Computed values

Zn17RhW18N36 (C2/m) was studied in r²SCANh, where its volume of the unit cell (Z = 2) equals 1411 Å³.

PbAgO2 (P4/mmm) was studied in hybrid DFT (HSE06), where its volume of the unit cell equals 61.10 Å³ and its number of formula units Z equals 1.